First-principles data

| Crystal | Space group | System | Functional | Remark | Result |
|---|---|---|---|---|---|
| KRbAl₂S₄ | Pm, #6 | - | r2SCAN meta-GGA | - | energy of formation -1.5 eV per atom |
| YHf₂Ru₃ | P3̄m1, #164 | - | r2SCAN meta-GGA | - | bulk modulus 176 GPa |
| YGaPbSi | P4/mmm, #123 | - | HSE06 hybrid DFT | - | calculated band gap 0.0 eV |
| CaMgGa₂Al₂ | P3̄m1, #164 | - | r2SCAN meta-GGA | metallic, and in good metals electrons carry most of the heat | bulk over shear modulus 1.67; longitudinal sound speed 5.16 km/s; transverse sound speed 2.98 km/s; mean sound speed 3.31 km/s; Debye temperature 363 K; minimum lattice thermal conductivity 0.84 W/(m K) |
| La₂As₄O₉ | P1̄, #2 | - | r2SCAN meta-GGA | - | mean Bader charge (La) 2.26 e; mean Bader charge (As) 1.76 e; mean Bader charge (O) -1.28 e |
| Sc5Mo2 | I4/mmm | - | r2SCAN meta-GGA | - | nearest neighbours (Mo–Mo) 2.67 Å; nearest neighbours (Sc–Mo) 2.90 Å; nearest neighbours (Sc–Sc) 3.23 Å |
| Pr(0001) (P6₃/mmc) deposited on BaO₂(001) (I4/mmm) | - | - | r²SCAN+rVV10 | this method failed a lab check: work of separation | work of separation 6.41 J/m² |
| BiVCl₆ | R3̄, #148 | [0001] axis strained uniaxially by +2% | TPSS | - | net moment 0.2 μB per atom |
| La5IrAu2 | Pbam | - | r2SCAN meta-GGA | - | nearest neighbours (La–Ir) 2.85 Å; nearest neighbours (La–Au) 3.11 Å |
| Mg₆PdAg₅ | P2/m, #10 | - | r2SCAN meta-GGA | - | colour CIELAB (L*) 86; colour CIELAB (a*) 1; colour CIELAB (b*) -7; colour CIELAB (C*) 7 |
| Cs₂Te | Pnma, #62 | - | HSEsol | - | electronic permittivity 3.85; lowest optical vibration at Γ 19 cm⁻¹; highest vibration at Γ, with the longitudinal shift 109 cm⁻¹ |
| Ca₄GeBr₅ | C2/m, #12 | - | r²SCAN+rVV10 | - | states at the Fermi level 0.26 per eV per atom |